Simulation summary

formula & space group & functional & elastic constant C13 [GPa] & elastic constant C33 [GPa] & elastic constant C44 [GPa] & Poisson's ratio (Hill average) & longitudinal speed of sound in a polycrystal [km/s] & transverse speed of sound in a polycrystal [km/s] \\
\hline
Ba$_{2}$HfSe$_{4}$ & No. 139 & GGA-PBEsol & 27.44 & 102.9 & 17.44 & 0.294 & 3.809 & 2.057 \\